Calculated properties

Crystal & Symmetry & Method & Result \\
\hline
TlCr(SO$_4$)$_2$ & C2/m & r2SCAN+U & density 4.38 g/cm³; energy above competing phases -30 meV/atom \\
Mg$_2$Hg & P4/nmm & r²SCAN & density 6.35 g/cm³; energy above competing phases 59 meV/atom; cohesive energy 1.46 eV/atom; states at Fermi level 0.39 per eV per atom \\